r²SCAN run on IrNb3(PO4)6 in R3 finished: ratio of bulk modulus to shear modulus = 1.47, longitudinal sound velocity = 5.72 km s⁻¹, S-wave velocity VS = 3.42 km s⁻¹, average acoustic velocity = 3.78 km s⁻¹, T_Debye = 467 K, κ_min = 1.2 W m⁻¹ K⁻¹
r²SCAN+rVV10 run on Ga2S3 in R-3m, #166 finished: ratio of bulk modulus to shear modulus = 1.75, longitudinal sound velocity = 4.47 km s⁻¹, S-wave velocity VS = 2.54 km s⁻¹, average acoustic velocity = 2.83 km s⁻¹, T_Debye = 316 K, κ_min = 0.75 W m⁻¹ K⁻¹
r²SCAN run on Y8C3OSe3 in R-3m, #166 (remark: metallic, and in good metals electrons carry most of the heat) finished: ratio of bulk modulus to shear modulus = 1.50, longitudinal sound velocity = 5.87 km s⁻¹, S-wave velocity VS = 3.49 km s⁻¹, average acoustic velocity = 3.86 km s⁻¹, T_Debye = 419 K, κ_min = 0.95 W m⁻¹ K⁻¹
r²SCAN run on Y2BeO4 in Pnma finished: ratio of bulk modulus to shear modulus = 1.84, longitudinal sound velocity = 6.67 km s⁻¹, S-wave velocity VS = 3.75 km s⁻¹, average acoustic velocity = 4.17 km s⁻¹, T_Debye = 528 K, κ_min = 1.4 W m⁻¹ K⁻¹
r²SCAN run on Au7Sn in C2/m, #12 (remark: metallic, and in good metals electrons carry most of the heat) finished: ratio of bulk modulus to shear modulus = 10.5, longitudinal sound velocity = 2.96 km s⁻¹, S-wave velocity VS = 0.86 km s⁻¹, average acoustic velocity = 0.98 km s⁻¹, T_Debye = 111 K, κ_min = 0.38 W m⁻¹ K⁻¹
r²SCAN run on Y5Pt2 in C2/c, #15 (remark: metallic, and in good metals electrons carry most of the heat) finished: ratio of bulk modulus to shear modulus = 3.32, longitudinal sound velocity = 3.53 km s⁻¹, S-wave velocity VS = 1.63 km s⁻¹, average acoustic velocity = 1.84 km s⁻¹, T_Debye = 182 K, κ_min = 0.42 W m⁻¹ K⁻¹
r²SCAN+rVV10 run on C10H11Cl2NO2 in Pc, #7 finished: ratio of bulk modulus to shear modulus = 2.40, longitudinal sound velocity = 3.42 km s⁻¹, S-wave velocity VS = 1.77 km s⁻¹, average acoustic velocity = 1.98 km s⁻¹, T_Debye = 274 K, κ_min = 0.84 W m⁻¹ K⁻¹
r²SCAN+U run on Bi17W3O33 in P1, #1 finished: ratio of bulk modulus to shear modulus = 1.84, longitudinal sound velocity = 3.02 km s⁻¹, S-wave velocity VS = 1.69 km s⁻¹, average acoustic velocity = 1.88 km s⁻¹, T_Debye = 222 K, κ_min = 0.56 W m⁻¹ K⁻¹
r²SCAN run on TaNb6Pt in Amm2, #38 (remark: metallic, and in good metals electrons carry most of the heat) finished: ratio of bulk modulus to shear modulus = 2.98, longitudinal sound velocity = 5.09 km s⁻¹, S-wave velocity VS = 2.45 km s⁻¹, average acoustic velocity = 2.76 km s⁻¹, T_Debye = 316 K, κ_min = 0.83 W m⁻¹ K⁻¹
r²SCAN run on Sr2CaCu2 in P4/mbm, #127 (remark: metallic, and in good metals electrons carry most of the heat) finished: ratio of bulk modulus to shear modulus = 1.91, longitudinal sound velocity = 3.52 km s⁻¹, S-wave velocity VS = 1.95 km s⁻¹, average acoustic velocity = 2.17 km s⁻¹, T_Debye = 208 K, κ_min = 0.43 W m⁻¹ K⁻¹
r²SCAN+rVV10 run on C32H20Cu2Mo4N4O17 in P-1 finished: ratio of bulk modulus to shear modulus = 2.56, longitudinal sound velocity = 3.56 km s⁻¹, S-wave velocity VS = 1.81 km s⁻¹, average acoustic velocity = 2.02 km s⁻¹, T_Debye = 275 K, κ_min = 0.83 W m⁻¹ K⁻¹
r²SCAN+U run on CaSc2VO6 in P1 finished: ratio of bulk modulus to shear modulus = 2.30, longitudinal sound velocity = 8.23 km s⁻¹, S-wave velocity VS = 4.32 km s⁻¹, average acoustic velocity = 4.83 km s⁻¹, T_Debye = 632 K, κ_min = 1.8 W m⁻¹ K⁻¹